First-principles data

DFT-PBEsol predicts that trigonal Ga4NP2As in P3m1 has a volume of the unit cell of 147.6 Å³ and a number of formula units Z of 1.

rMS-RPBEl predicts that cubic Mg2Sc6N in Fm-3m has a cell volume of 784.4 Å³ and a number of atoms in the cell of 36.